DFT results

Task: estimate the r2SCAN meta-GGA result for tetragonal SrHgF4 in P4/mmm, #123 (remark: doubtful: the cell and its end members may not have kept one structure).
Answer: energy relative to the composition-weighted average of SrF2 and HgF2 in their Fm-3m forms 9.779 meV/atom